DFT results

When Ba2La3S6 (space group C2/m) is calculated with r2SCAN+rVV10, the average volume per atom is 31 Å³/atom. When Hf2VIn (space group #123) is calculated with r²SCAN, the shortest Hf–V distance is 2.88 angstrom and the shortest Hf–In distance is 3.05 angstrom. When SrH(OH) (space group #129) is calculated with r²SCAN, the magnetization M is 0.0 μB/atom. We ran r²SCAN on Mo2AlC (space group #160) and found that its Drude plasma frequency is 5.1 eV, its square root of the mean-square Fermi velocity is 0.55 ×10⁶ m/s, its total DOS at the Fermi level (both spins) is 0.44 per eV per atom, its dimensionless electron–phonon coupling (EPC) strength λ is 0.38, its λ_tr is 0.41 and its median phonon energy weighted by α_tr²F(ω)/ω is 23 meV. When NpSnBr6 (space group C2/m) is calculated with r2SCAN+rVV10, the effective hole mass m_h parallel to [101] is 0.48 m_0, the effective hole mass m_h parallel to [10−1] is 1.4 m_0 and the hole eff. mass (b direction) is 6.2 m_0. When Mg3Be4CO2N2 (space group R-3m) is calculated with AFQMC on cohesion (with the RPA's size correction), the AFQMC cohesive energy is 5.04 eV atom⁻¹ and the fraction of the cohesive energy due to electron correlation is 30 %. When TiAlN2(001) [rock salt (100)]/PtSb(10-10) is calculated with r2SCAN+rVV10, the work per unit area to separate the interface into two free surfaces is 1.37 J/m2, the shortest nearest-neighbour distance across the interface is 2.72 angstrom and the contact potential difference is -2.98 eV. We ran HSE06 with spin–orbit coupling on OsSbTe (space group #14) and found that its intrinsic carrier concentration at 900 K is 8.3e+16 per cm³. When Bi4MnS7 (space group #12) is calculated with r²SCAN, the Weiss temperature θ_W is -72 K. We ran r²SCAN on ScC3O6H3 (space group #160) and found that its static ε_r is 11. We ran r2SCAN+U on ZnNiO(AsO4) (space group Pnma) and found that its volume magnetization μ_0M is 0.12 T. When KAsSeO6 (space group #149) is calculated with HSE06, the computed VBM–CBM gap is 4.8 eV. We ran HSE06 with spin–orbit coupling on n-type conduction in BiTeS (space group #12) and found that its maximum PF/τ at 300 K is 33 ×10¹⁰ W/(m K² s), its maximum PF/τ at 600 K is 76 ×10¹⁰ W/(m K² s) and its maximum PF/τ at 900 K is 99 ×10¹⁰ W/(m K² s). We ran r²SCAN on BaSrCaSeO6 (space group #216) and found that its shear modulus μ is 70.5 GPa, its E is 178 GPa, its Poisson coefficient is 0.27, its mass density is 5.48 g/cm³, its bulk modulus −V(∂P/∂V) is 127 GPa and its universal anisotropy index (5G_V/G_R + K_V/K_R − 6) is 0.20. We ran r²SCAN on diffusion of interstitial Li in corundum Al2O3 (space group #167) (1+ charge state) and found that its E_mig within the (0 0 1) plane is 2.60 eV and its three-dimensional diffusion barrier (upper limit) is 2.64 eV. When Te on Cd's site in MgCdTe2 (space group Pmn21) is calculated with r2SCAN+rVV10 with HSE06 band edges, the zero-phonon line (ZPL) for hole capture at q = -2 is 1.37 eV, the relaxation energy for hole capture in charge state -2 is 0.35 eV, the mean phonon energy of the q → q + 1 hole-capture transition with q = -2 is 19 meV, the lower limit on the Huang–Rhys factor for hole capture by a center of charge -2 is 18.7, the classical activation energy for non-radiative capture of a hole by the defect with charge -2 is 0.74 eV and the emission maximum assuming radiative hole capture by a center of charge -2 is 1.02 eV. We ran r2SCAN+U+rVV10 on RbVBr3 (space group P63/mmc) and found that its energy above the ground-state hull is 0.0 meV/atom and its mass density is 4.22 g/cm³. When MgNb4VO12 (space group #1) is calculated with r2SCAN+U, the average Bader volume per Mg atom is 4.8 Å3, the average Bader volume per Nb atom is 9.2 Å3, the average Bader volume per V atom is 9.3 Å3 and the average Bader volume per O atom is 14.0 Å3. When BaPd2In5 (space group #71) is calculated with PET-OMat-S (machine-learned potential), the bulk modulus is 54 GPa. When Sc4SiGeO10 (space group I-4m2) (+3% shear strain between [110] and [001]) is calculated with RS-DDH, the computed minimum vertical band gap is 5.413 eV. We ran r²SCAN on ScCu2Ga2 (space group P4/nmm) and found that its R at λ = 450 nm is 45 %, its R at λ = 550 nm is 45 %, its R at λ = 633 nm is 52 % and its R at λ = 650 nm is 53 %. When LiEuGdSe3 (space group C2/m) is calculated with r2SCAN+rVV10, the magnetization M is 0.0 μB/atom. When Pd12PtBi3 (space group #123) is calculated with r²SCAN, the computed band gap in the presence of spin-orbit coupling is 0.00 eV. We ran r²SCAN on SrPtGeSi2 (space group I4mm) and found that its Ge quadrupolar coupling constant C_Q (absolute value) is 31.6 MHz, its highest Ge NQR frequency is 5.26 MHz and its Si-site V_zz is 4.90 ×10²¹ V/m².